Calculated properties

- CaPd2Ge2 (No. 139): SCAN conventional cell volume (Z = 2) 185.1 Å³, volume per atom 18.51 Å³
- V10Si6N (No. 162): DFT-r2SCAN conventional cell volume (Z = 1) 208.4 Å³, volume per atom 12.26 Å³
- HfTi2Ga2 (No. 127): PET-MAD-S 1.6 (machine-learned potential) conventional cell volume 171.2 Å³, number of formula units Z 2
- GeSnO4 (No. 216): SevenNet-l3i5 (machine-learned potential) conventional cell volume 605.4 Å³, number of formula units Z 4
- CoWTe4 (No. 31): DFT-r2SCAN conventional cell volume 622.3 Å³, number of formula units Z 4
- NbWFe2Ga4Ge4 (No. 121): DFT (LDA) (remark: not the ground state) conventional cell volume 367.1 Å³, number of atoms in the cell 24
- Y2TaNb3Ge4 (C222): DFT-r2SCAN conventional cell volume 389.5 Å³, number of atoms in the cell 20, volume per atom 19.47 Å³
- SrHSCl (No. 186): DFT-PBEsol conventional cell volume 210.2 Å³, number of atoms in the cell 8